Simulation summary

Task: estimate the DFT-r2SCAN result for Sn3GeC2Pb2 in R3m (remark: doubtful: the cell and its end members may not have kept one structure).
Answer: energy of mixing from Sn3Ge3Pb2 and Sn3C3Pb2 in the R3m structure 153.0 meV/atom